Formula & Space group & Functional & Result \\
\hline
HgFrSbTe$_3$ & P2$_1$/m & r²SCAN+rVV10 & Hg 5d orbital occupancy per atom 10; occupied Hg 5d band centre relative to the VBM -6.68 eV; Sb 5s orbital occupancy per atom 1.9; occupied Sb 5s band centre relative to the VBM -8.38 eV; Sb 5p orbital occupancy per atom 2.7; Te 5s orbital occupancy per atom 1.9 \\
YCuGa & Pnma & r²SCAN & Ga 4p orbital occupancy per atom 2.7; occupied Ga 4p band center relative to the Fermi level -2.08 eV \\
Rh$_2$Ca$_3$Sb$_3$ & Cmcm & r²SCAN & Rh 4d orbital occupancy per atom 8.7; occupied Rh 4d band center relative to the Fermi level -2.28 eV; Sb 5s orbital occupancy per atom 1.7; occupied Sb 5s band center relative to the Fermi level -9.77 eV; Sb 5p orbital occupancy per atom 4.0; occupied Sb 5p band center relative to the Fermi level -3.09 eV \\
CrMnTe$_3$ & R$\bar{3}$ & r²SCAN+rVV10 & Te 5p orbital occupancy per atom 4.5; occupied Te 5p band center relative to the Fermi level -2.91 eV \\
Pu$_2$AsO$_2$ & P$\bar{3}$m1 & r²SCAN & Pu 6d orbital occupancy per atom 1.7; occupied Pu 6d band center relative to the Fermi level -4.26 eV; Pu 5f orbital occupancy per atom 5.1; occupied Pu 5f band center relative to the Fermi level -1.46 eV; As 4s orbital occupancy per atom 1.4; occupied As 4s band center relative to the Fermi level -10.13 eV \\
Cs2KCdF5 & Immm & r²SCAN & Cs 5p orbital occupancy per atom 5.9; occupied Cs 5p band centre relative to the VBM -5.88 eV; K 3p orbital occupancy per atom 6.0; occupied K 3p band centre relative to the VBM -11.44 eV; Cd 4d orbital occupancy per atom 9.9; occupied Cd 4d band centre relative to the VBM -4.95 eV \\
In$_2$CrV$_3$C$_2$ & P3m1 & r²SCAN & In 5p orbital occupancy per atom 2.3; occupied In 5p band center relative to the Fermi level -3.61 eV; C 2p orbital occupancy per atom 3.3; occupied C 2p band center relative to the Fermi level -4.56 eV \\
Co(O2)F2 & P2/c & r²SCAN+U+rVV10 & Co 3d orbital occupancy per atom 7.1; occupied Co 3d band centre relative to the VBM -2.25 eV; O 2p orbital occupancy per atom 3.7; occupied O 2p band centre relative to the VBM -4.61 eV; F 2p orbital occupancy per atom 5.7; occupied F 2p band centre relative to the VBM -4.13 eV \\
AuSb$_2$O$_6$ & P4$_2$/mnm & r²SCAN & Au 5d orbital occupancy per atom 9.2; occupied Au 5d band center relative to the Fermi level -3.17 eV; Sb 5s orbital occupancy per atom 0.7; occupied Sb 5s band center relative to the Fermi level -9.97 eV; Sb 5p orbital occupancy per atom 1.1; occupied Sb 5p band center relative to the Fermi level -6.59 eV \\
Tl$_6$IBr$_5$ & C2/m & r²SCAN+rVV10 & Tl 6s orbital occupancy per atom 2.0; occupied Tl 6s band centre relative to the VBM -4.01 eV; Tl 6p orbital occupancy per atom 0.8; I 5p orbital occupancy per atom 5.2; occupied I 5p band centre relative to the VBM -1.63 eV; Br 4p orbital occupancy per atom 5.4 \\
LaPdGeSi & Cmcm & r²SCAN & La 5d orbital occupancy per atom 2.2; occupied La 5d band center relative to the Fermi level -2.52 eV; La 4f orbital occupancy per atom 0.2; occupied La 4f band center relative to the Fermi level -1.77 eV; Pd 4d orbital occupancy per atom 9.2; occupied Pd 4d band center relative to the Fermi level -4.24 eV \\
Ta$_2$TiBa$_3$O$_9$ & P$\bar{1}$ & r²SCAN+U & O 2p orbital occupancy per atom 5.0; occupied O 2p band center relative to the Fermi level -5.44 eV \\
Sn$_2$InAu$_9$ & P$\bar{1}$ & r²SCAN & Au 5d orbital occupancy per atom 9.7; occupied Au 5d band center relative to the Fermi level -4.55 eV; In 5s orbital occupancy per atom 1.3; occupied In 5s band center relative to the Fermi level -6.17 eV; In 5p orbital occupancy per atom 2.3; occupied In 5p band center relative to the Fermi level -4.25 eV \\
Zr$_2$PaLi$_3$Se$_6$ & C2/m & r²SCAN & Pa 6d orbital occupancy per atom 2.7; Pa 5f orbital occupancy per atom 1.8; occupied Pa 5f band center relative to the Fermi level -1.31 eV; Zr 4d orbital occupancy per atom 2.9; occupied Zr 4d band center relative to the Fermi level -3.01 eV; Se 4p orbital occupancy per atom 4.7 \\
YbCmO$_4$ & R$\bar{3}$m & r²SCAN & Cm 5f PDOS per atom integrated over occupied states 6.8; mean energy of the occupied curium 5f states measured from E$_F$ -2.11 eV; O 2p orbital occupancy per atom 4.7; occupied O 2p band center relative to the Fermi level -2.59 eV \\
Tl2AgAlF6 & Fm-3m & r²SCAN & Tl 6s orbital occupancy per atom 1.9; occupied Tl 6s band centre relative to the VBM -2.62 eV; Tl 6p orbital occupancy per atom 0.4; occupied Tl 6p band centre relative to the VBM -3.90 eV; Ag 4d orbital occupancy per atom 9.9; occupied Ag 4d band centre relative to the VBM -0.62 eV \\